ordered AlSe₀.₅S₀.₅ [R3m]; HSEsol; volume of the unit cell (hexagonal axes, 12 atoms) 286.6 Å³
CdB [R-3m]; LDA; volume of the unit cell (hexagonal axes) 153.0 Å³; number of atoms in the cell 12; volume per atom 12.75 Å³
CoPd₆Cu₃ [P2₁/m]; r2SCAN; unit cell volume 274.0 Å³; number of formula units Z 2; volume per atom 13.70 Å³
Pt₂Pd₂Ni₅ [C2/m]; EAM (force field); unit-cell volume 225.3 Å³; number of atoms in the cell 18; volume per atom 12.52 Å³
Sn₃Ge₁₂Pb [P3m1]; optPBE-vdW; volume of the unit cell (Z = 1) 441.4 Å³
LiSe₈ [C2/m]; LDA; unit cell volume 424.1 Å³; number of atoms in the cell 18; volume per atom 23.56 Å³
HfZr₃Ag₂ [P4mm]; r2SCAN; unit cell volume 126.5 Å³; number of formula units Z 1
ordered NdP₀.₅Sb₀.₅ [P4/mmm]; PBEsol (remark: not the ground state); unit cell volume 111.3 Å³; number of atoms in the cell 4